Computed values

ScCrTaO7 in P21 by r2SCAN+rVV10 -> heat of formation -2.77 eV atom⁻¹